Simulation summary

ordered Al₀.₅Ga₀.₅N [P3m1, trigonal] by HSE06 -> mean atomic volume 8.8 A^3/atom
NbNi₂Rh [Pmmn, orthorhombic] by r2SCAN -> C11 416 GPa, C12 169 GPa, C13 160 GPa, C22 383 GPa, C23 178 GPa, C33 371 GPa
Ca₃HfZr₂N₆ [C2/m, monoclinic], C_N center, Wyckoff 4i, x = 0.17, y = 0, z = 0.06, growth conditions giving the defect its lowest formation energy by r2SCAN with HSE06 band edges (remark: further charges may be stable) -> formation energy with the Fermi level at midgap 1.81 eV
Sr₄Pt₉Al₁₃ [P6̄m2, hexagonal] by r2SCAN -> mean atomic volume 18.7 A^3/atom